Calculations on monoclinic CaInGa (C2/m, no. 12) with DFT-r2SCAN yield an In 5s orbital occupancy per atom of 1.2, an indium 5s band centre (filled states only, Fermi level at zero) of -5.95 eV, an In 5p orbital occupancy per atom of 2.4, an indium 5p band centre (filled states only, Fermi level at zero) of -2.98 eV, a Ga 4s orbital occupancy per atom of 1.2 and a gallium 4s band centre (filled states only, Fermi level at zero) of -6.64 eV.

With DFT-r2SCAN, we obtain for trigonal BaPtV2O8 (P-3, no. 147) a calculated minimum direct band gap of 2.45 eV and a calculated band gap in the presence of spin-orbit coupling of 2.25 eV.

Calculations on orthorhombic Ni6GaAl5 (Cmmm, no. 65) with DFT-r2SCAN yield a 44 component of the elastic stiffness tensor in Voigt notation of 129 GPa, a 55 component of the elastic stiffness tensor in Voigt notation of 130 GPa and a 66 component of the elastic stiffness tensor in Voigt notation of 36.3 GPa.

Calculations on trigonal KCoNpCl6 (P312, no. 149) with r²SCAN+U+rVV10 yield a convex hull distance ΔE_hull of 81 meV atom⁻¹, a mass per unit volume of 3.48 g/cm3 and a ΔE_f with SOC of -1.838 eV atom⁻¹.

With r²SCAN+rVV10, we obtain for cubic ZrO2 (110)/cubic KI (110) a W_sep of 0.544 J m-2, a shortest interatomic distance across the interface of 2.64 Å and an interface dipole barrier of -0.654 eV.

With DFT-r2SCAN, we obtain for monoclinic Zr2NiGa3 (Cm, no. 8) (remark: metallic, and in good metals electrons carry most of the heat) a Wiedemann–Franz estimate of κ_e at room temperature of 18 W m-1 K-1, a B/G of 1.76, a compressional wave velocity of 5.58 km s⁻¹, a shear-wave speed c_s of 3.17 km s⁻¹, a v_m of 3.53 km s⁻¹, a T_Debye of 412 K and a minimum lattice thermal conductivity of 1.0 W m-1 K-1.

Calculations on monoclinic Ba2CuO2I (P2_1/m, no. 11) with r²SCAN+rVV10 and r²SCAN yield a position of the strongest infrared absorption band of 305 cm-1, an integrated molar absorption coefficient of the strongest IR band of 285 km/mol, an IR intensity summed over all modes of 1952 km/mol and a maximum polar-mode LO frequency ω_LO of 668 cm-1.

As measured, GaSe (phase not stated) has a band gap of 2.0 eV (approximate value) and a smallest direct gap of 2.02 eV (single crystal, 298 K). With QSGW with the vertex, we obtain for orthorhombic GaSe (Iba2, no. 45) a vertex-corrected QSGW band gap of 2.29 eV and a minimum vertical gap E_g,dir at the vertex-corrected QSGW level of 2.52 eV.

Calculations on Gd3Si5 on BeTe (110) with DFT-r2SCAN yield a specific interfacial energy of -0.0905 J m-2.

With DFT-r2SCAN, we obtain for the (10-12) face of trigonal LaInTeO6 (P-31c, no. 163) (outermost layer O, subsurface 2 O) an outward displacement of the outermost O atoms relative to the slab centre of -0.02 Å.

Calculations on cubic ScRh3 (110)/orthorhombic GdGaO3 (001) with r²SCAN+rVV10 yield a shortest interatomic distance across the interface of 1.97 Å and an interface dipole barrier of -0.34 eV.

With DFT-HSE06, we obtain for AgMnCl4 (C2/c) a calculated minimum direct band gap of 1.40 eV.

Calculations on 211 MAX phase Ta2AlC with DFT-r2SCAN yield a DOS at the Fermi level (SOC included) of 0.35 per eV per atom and a cohesive energy E_c including the spin-orbit interaction of 7.16 eV atom⁻¹.

Calculations on a Ge/GaAsP (37.5% P) heterostructure, coherently strained to (110)-oriented Ge with HSE06 + SOC yield a valence band offset (Ge relative to GaAs0.625P0.375) of 0.702 eV, a calculated band gap of Ge of 0.716 eV and a calculated band gap of GaAs0.625P0.375 of 1.552 eV.

Calculations on monoclinic Rh2Pd2Pt3 (C2/m, no. 12) with DFT-r2SCAN yield a magnitude of the Rh spin magnetic moment with spin-orbit coupling of 0.82 μ_B, a magnitude of the Pd spin magnetic moment with spin-orbit coupling of 0.31 μ_B, a magnitude of the Pt spin magnetic moment with spin-orbit coupling of 0.30 μ_B and a net spin moment with SOC of 3.07 μB per formula unit.

With DFT-r2SCAN, we obtain for tetragonal Ca2Ni6P5 (I4/mmm, no. 139) an a-axis resistivity at room temperature of 22 uOhm cm and an electrical resistivity along the c axis at room temperature of 33 uOhm cm.

With DFT-HSE06, we obtain for the (210) face of cubic GeF3 (Fm-3m, no. 225) (outermost layer F, subsurface F and Ge2F2, from the bulk band edges) a surface electron affinity (EA) of 3.7 eV.

Calculations on hexagonal TiZnAl (P-6m2, no. 187) with PBEsol+DMFT yield a largest lasting magnetic moment of any d shell in the paramagnetic regime of 0.172 μ_B, a largest instantaneous d-shell magnetic moment of 1.715 μ_B and a mass enhancement m*/m of 1.205.

With TM, we obtain for a neutral Sr-on-Cs antisite (Sr_Cs) in tetragonal Cs2SrMgBi2 (P-4m2, no. 115) (24-atom simulation cell) (remark: doubtful) a calculated largest E_g near the Fermi energy of 0.412 eV.

Calculations on I41/a BaWO4(001) on I-42d ZnCN2(100) with r²SCAN+rVV10 yield a W_sep of 0.408 J m-2, a shortest interatomic distance across the interface of 2.02 Å and an interface dipole barrier of -0.850 eV.

With r²SCAN with HSE06 band edges, we obtain for the H interstitial (H_i) in wurtsalt ZnZrN2 (P3m1, no. 156) (Δμ at the growth limit of lowest defect ΔH_f) a formation energy with the Fermi level at midgap of 0.87 eV.

Calculations on the (001) surface of Cd2SiO4 (Fddd) (ending in 2 O over Cd2Si) with DFT-r2SCAN yield an outward displacement of the outermost O atoms relative to the slab centre of -0.04 Å.

With PBEsol+DMFT, we obtain for InVF6 (Fm-3m) (on the lattice of LuVF6) a largest lasting magnetic moment of any d shell in the paramagnetic regime of 1.971 μ_B and a largest instantaneous d-shell magnetic moment of 2.078 μ_B.

Calculations on the (150) surface of Bi2OS2 (Cmc21) (ending in BiS over Bi) with DFT-r2SCAN yield an E_surf of 0.3 J m-2.

With DFT-HSE06, we obtain for triclinic Li2InAlSeS3 (P1, no. 1) a calculated bandgap energy of 3.8 eV.

With r²SCAN+U, we obtain for Sr2FePtO6 (P21/c) a Drude plasma frequency of 1.86 eV, a √⟨v_F²⟩ of 2.27 ×10⁵ m/s, a product of resistivity and mean free path of 33.8 ×10⁻¹⁶ Ω m², a minimum unscreened plasma frequency of 1.78 eV, a plasma frequency along the direction where it is highest of 1.91 eV and a product of bulk resistivity and mean free path (ρ_0λ) along the optimal axis of 31.9 ×10⁻¹⁶ Ω m².

With r²SCAN+U, we obtain for SrFe2(SeO3)4 (P2/m) a vibrational Helmholtz energy A_vib at 50 K of 66 meV atom⁻¹, a vibrational Helmholtz energy A_vib at 100 K of 64 meV atom⁻¹, a vibrational Helmholtz energy A_vib at 200 K of 53 meV atom⁻¹, a vibrational Helmholtz energy A_vib at 298 K of 34 meV atom⁻¹, a vibrational Helmholtz energy A_vib at 600 K of -59 meV atom⁻¹ and a vibrational Helmholtz energy A_vib at 1000 K of -237 meV atom⁻¹.

With mBEEF, we obtain for monoclinic LiC2O2 (C2/m, no. 12) a calculated E_g (direct) of 2.943 eV.

Calculations on rhombohedral Pb3ZnSTe3 (R3m, no. 160) with DFT-PBEsol yield an average volume per atom of 28 Å^3/atom.

Calculations on tetragonal MgGaAlTe4 (I-4, no. 82) with DFT-r2SCAN yield a shear modulus of elasticity of 17 GPa and a tensile modulus of 43 GPa.

Calculations on trigonal FeThI (P-3m1, no. 164) with r²SCAN+rVV10 yield a magnitude of the Fe spin magnetic moment with spin-orbit coupling of 2.27 μ_B, a magnitude of the Th spin magnetic moment with spin-orbit coupling of 0.34 μ_B and a net spin moment with SOC of 1.15 μB per formula unit.

With DFT-r2SCAN, we obtain for tetragonal ZrCoZn5 (P4/mmm, no. 123) (under biaxial strain of -0.8% in the (001) plane) a unit-cell parameter a of 4.149 Å, a lattice constant c of 6.314 Å, a mass per unit volume of 7.290 g/cm3, a nearest-neighbor distance averaged over all atoms of 2.537 Å, a shortest Co–neighbor distance in the first coordination shell of 2.429 Å and a longest Co–X distance (X = first-shell neighbor) of 2.429 Å.